Simulation summary

[r2SCAN+rVV10] ordered HgTe0.75Se0.25 in Pmn21, (230) slab: surface energy = 0.23 J m⁻²
[DFT (r2SCAN)] Ba3PdIn2 in C2/c, (010) slab: surface energy = 0.34 J m⁻²
[DFT (r2SCAN)] ordered ZnSiAs0.5P1.5 in C2, (11-1) slab: surface energy = 0.92 J m⁻²
[r2SCAN+U] Cu3MgV4O14 in P1, (01-1) slab: surface energy = 0.57 J m⁻²